First-principles data

Calculations on Ho$_5$In$_3$ in C2/m, no. 12 with r2SCAN yield a unit cell volume of 909.4 Å³, a number of formula units Z of 4 and a volume per atom of 28.42 Å³.

With PET-OMAD-S (machine-learned potential), we obtain for aluminum phosphate in I$\bar{4}$, no. 82 a unit cell volume (12 atoms) of 189.4 Å³.

With r²SCAN+SOC, we obtain for VPt$_3$Zn$_2$ in P4/mmm, no. 123 a unit cell volume (6 atoms) of 84.64 Å³.

Calculations on NbNi2Ag3Al2 in P3m1 with r2SCAN yield a unit cell volume (Z = 1) of 123.2 Å³.

With HSE06, we obtain for Hf2CBi in P63/mmc a unit cell volume of 144.5 Å³ and a number of formula units Z of 2.

Calculations on MgPtSi in F$\bar{4}$3m, no. 216 with PBEsol+SOC yield a unit cell volume of 206.4 Å³ and a number of atoms in the cell of 12.

With PBEsol, we obtain for Pb$_2$HfSnO$_6$ in Pmm2, no. 25 a unit cell volume (10 atoms) of 139.3 Å³.

With r2SCAN, we obtain for NbVO$_5$ in Cm, no. 8 a unit cell volume (Z = 2) of 183.5 Å³ and a volume per atom of 13.11 Å³.

With HSEsol, we obtain for Mg$_{16}$Hf$_7$TcO$_{32}$ in C2/m, no. 12 a unit cell volume (Z = 2) of 1393 Å³ and a volume per atom of 12.44 Å³.

With PBEsol, we obtain for Ag$_5$Zn in P$\bar{6}$m2, no. 187 a unit cell volume (6 atoms) of 97.50 Å³.

Calculations on MoPt4 in I4/m with MEAM (force field) yield a unit cell volume (Z = 2) of 149.0 Å³.

With PBEsol, we obtain for KSrSb in P4/nmm a unit cell volume of 256.8 Å³ and a number of atoms in the cell of 6.

With rVV10, we obtain for In$_2$BiSbSe$_4$Te$_2$ in Cm, no. 8 a unit cell volume of 598.4 Å³ and a number of formula units Z of 2.

Calculations on CsLiCdO$_2$ in C2/m, no. 12 with PBEsol yield a unit cell volume of 340.7 Å³ and a number of formula units Z of 4.

With r²SCAN+rVV10, we obtain for sodium hexafluoroaluminate in C2/m, no. 12 a unit cell volume of 277.6 Å³, a number of formula units Z of 2 and a volume per atom of 13.88 Å³.

Calculations on Li$_2$CS$_3$ in C2/m, no. 12 with SevenNet-0 (machine-learned potential) yield a unit cell volume of 445.3 Å³ and a number of formula units Z of 4.

Calculations on Sc$_3$Zr$_3$N$_2$S$_4$ in R3m, no. 160 with r2SCAN yield a unit cell volume (hexagonal axes, 36 atoms) of 564.5 Å³.

Calculations on Tl$_6$CdCl$_8$ in Fm$\bar{3}$m, no. 225 with r²SCAN+rVV10 yield a unit cell volume (Z = 4) of 2003 Å³.

Calculations on VPd$_2$ in Immm, no. 71 with PBE yield a unit cell volume of 86.76 Å³ and a number of formula units Z of 2.

Calculations on Cs$_2$RhF$_6$ in P$\bar{3}$m1, no. 164 with PBEsol yield a unit cell volume (9 atoms) of 164.8 Å³.

Calculations on NbMo$_5$ in Cmmm, no. 65 with r2SCAN yield a unit cell volume (12 atoms) of 191.8 Å³.

With PBE, we obtain for In2SbAs in I-42m a unit cell volume (32 atoms) of 1053 Å³.

Calculations on Sr2Pd in Fm-3m with PBEsol yield a unit cell volume (Z = 4) of 398.0 Å³ and a volume per atom of 33.17 Å³.

With r²SCAN+rVV10, we obtain for Ni$_5$SnS$_2$ in I4/mmm, no. 139 a unit cell volume of 227.7 Å³ and a number of formula units Z of 2.